Al2MgTe4 in #121 | r²SCAN+rVV10 | distance to the next valence band 0.00 eV
ZrTl2I4Br2 in #12 | r²SCAN+rVV10 | distance to the next valence band 0.10 eV
VUCsO6 in #14 | r²SCAN | distance to the next valence band 0.00 eV
Cr2CaBaO8 in #164 | r²SCAN | distance to the next valence band 0.05 eV
Na2Si2S5 in #63 | r²SCAN | distance to the next valence band 0.00 eV
PbNbVO6 in P3 | r²SCAN | distance to the next valence band 1.28 eV
C17H15ClO2S in P-1 | r²SCAN+rVV10 | distance to the next valence band 0.07 eV
In2PmKI6 in #146 | r²SCAN+rVV10 | distance to the next valence band 0.55 eV
YPbCsO3 in #11 | r²SCAN+rVV10 | distance to the next valence band 0.20 eV
HoTbTl2Se4 in #10 | r²SCAN+rVV10 | distance to the next valence band 0.99 eV
ZrCs2I4Cl2 in #12 | r²SCAN+rVV10 | distance to the next valence band 0.04 eV
BiAgLi2F6 in #146 | r²SCAN | distance to the next valence band 0.02 eV
C8H19ClGaN in P-1 | r²SCAN+rVV10 | distance to the next valence band 0.61 eV
Ta6Ca4O19 in #197 | r²SCAN | distance to the next valence band 0.02 eV
C5H12BrNO in #11 | r²SCAN+rVV10 | distance to the next valence band 0.00 eV
BeLi2SiSe4 in #82 | r²SCAN | distance to the next valence band 0.23 eV